Q: What does r2SCAN+rVV10 give for amorphous 39.9Ta$_2$O$_5$-60.1TiO$_2$ (mol%) (remark: a learned potential made the glass)?
A: The S$_{vib}$ at T = 300 K is 2.31 k_B per atom and the zero-point energy is 72.9 meV atom⁻¹.

Task: estimate the r²SCAN result for Ba$_2$As$_6$O$_{11}$ (P1, no. 1).
Answer: Cv (T = 50 K) 108 J/(mol K), Cv (T = 100 K) 205 J/(mol K), Cv (T = 200 K) 315 J/(mol K), Cv (T = 298 K) 374 J/(mol K), Cv (T = 600 K) 441 J/(mol K) and Cv (T = 1000 K) 462 J/(mol K)